Formula	Symmetry	Case	Functional	Remark	Result
Zn4TiMo6N12	P312, trigonal	-	r2SCANh	-	calculated band gap with spin-orbit coupling 0.75 eV; density 7.60 g/cm³; energy above competing phases 20 meV/atom
TiTe	P4/nmm	-	r2SCAN+rVV10	-	states at Fermi level with spin-orbit coupling 0.46 per eV per atom
Zn2PdO4	Imma, orthorhombic	hole-type charge carriers	r2SCAN+SOC	The undoped crystal's own electrons and holes change the coefficient by 10 μV/K or more up to 10¹⁸ per cm³ at 300 K, up to 10²⁰ at 600 K and up to 10²⁰ at 900 K, and the second set's often at heavier doping and lower temperature too. Those values, of which some even have their sign reversed, hang on the gap, and on giving electrons and holes the same relaxation time. r2SCAN usually makes a gap too narrow. HSE06 gives these bands a gap of 1.53 eV	highest power factor over relaxation time (300 K) 6.9 ×10¹⁰ W/(m K² s); highest power factor over relaxation time (600 K) 20 ×10¹⁰ W/(m K² s); highest power factor over relaxation time (900 K) 33 ×10¹⁰ W/(m K² s)
TiCo6Ni	Fm-3m	-	DFT (r2SCAN)	-	density 8.49 g/cm³; energy above competing phases 121 meV/atom; cohesive energy 4.74 eV/atom; states at Fermi level 0.68 per eV per atom
manganese metagermanate ilmenite	-	-	r2SCAN+U	-	mean electron effective mass 0.33 m_e
IrPd2Bi4	C2/m, monoclinic	-	DFT (r2SCAN)	-	colour CIELAB (L*) 83; colour CIELAB (a*) 1; colour CIELAB (b*) 5; colour CIELAB (C*) 5
Ca0.5Pb0.5SnO3/KTaO3 heterojunction on a (001) PrScO3 substrate	-	-	a dielectric-dependent hybrid+SOC	this method failed a lab check: barrier for electrons	electron barrier from the first layer into the second -0.264 eV
Ti8Ge2C3N3	P-3m1, trigonal	-	DFT (r2SCAN)	-	plasma frequency 3.16 eV; rms Fermi velocity 3.63 ×10⁵ m/s; resistivity times mean free path 20.0 ×10⁻¹⁶ Ω m²; lowest plasma frequency 1.92 eV; highest plasma frequency 3.63 eV; resistivity times mean free path along best axis 15.7 ×10⁻¹⁶ Ω m²
TaTiW2	Pmmm, orthorhombic	superlattice period 3 + 3	DFT (PBEsol)	-	formation energy -0.01 eV/atom
Li2NiSn3O8	R-3m, rhombohedral	-	hybrid DFT (HSE06)	-	sizes of the largest moments within atomic spheres (Ni) 1.71 μB
SrZn2F6	C2/m, monoclinic	-	DFT (r2SCAN)	without LO-TO splitting	highest zone-center phonon frequency 468 cm-1
FrK2Au3Sb2	R-3m, rhombohedral	-	r2SCAN+rVV10	-	electrons per atom (filled shells, Sb 5p) 4.2; band centre from the valence band top (filled shells, Sb 5p) -1.77 eV